| formula | space group | system | functional | result | measured |
|---|---|---|---|---|---|
| Cs2RbMoO3F3 | R3m | - | DFT-r2SCAN | heat of formation -2.69 eV per atom | - |
| CuAu-ordered GaAlAs2 | P-4m2 | -0.8% uniaxial strain along [001] | CHGNet 0.3.0 (machine-learned potential) | V/N 23.7 Å3/atom | - |
| NiGaGe | F-43m | - | DFT-PBEsol | V/N 14.8 Å3/atom | - |
| ReMg2O4 | Imm2, no. 44 | - | DFT-r2SCAN | volumetric mass density 6.52 g cm⁻³; E_compound − E_competing phases 33 meV/atom; cohesion energy 5.56 eV per atom | - |
| BaZnSbF | P4/nmm | - | r2SCAN+rVV10 | volumetric mass density 6.02 g cm⁻³; E_compound − E_competing phases -27 meV/atom; cohesion energy 3.93 eV per atom | - |
| Ru3LaB2 | P6/mmm, no. 191 | - | r2SCAN+rVV10 | DOS near E_F (about ±0.4 eV) 0.668 states/eV per atom | - |
| LiF | Fm-3m | - | HSE06@PBE | computed energy gap 11.44 eV | band gap = 13.7 eV (rock salt, mostly low-temperature values) |
| AuP | Cmcm, no. 63 | - | DFT-r2SCAN | V/N 22.8 Å3/atom | - |